Calculations on Bi 4f7/2 core electrons in rhombohedral BiSb3Te6 in R-3m with HSE06 yield a binding energy relative to the valence band maximum of 156.48 eV.
With r2SCAN, we obtain for rhombohedral Y4Ru2Pt in R-3m a DOS at the Fermi level of 0.46 per eV per atom.
Calculations on a hexagonal DyIrIn(0001) slab in P-62m (terminated by Dy3Ir over Ir2In3) with r2SCAN yield a workfunction of 3.28 eV.
With r2SCAN, we obtain for tetragonal NiRh2Ir in I4/mmm an interband contribution to ε2 at 0.5 eV of 183, an interband contribution to ε2 at 0.75 eV of 133, an interband contribution to ε2 at 1 eV of 115, an interband contribution to ε2 at 1.25 eV of 101, an interband contribution to ε2 at 1.5 eV of 64 and an interband contribution to ε2 at 2 eV of 38.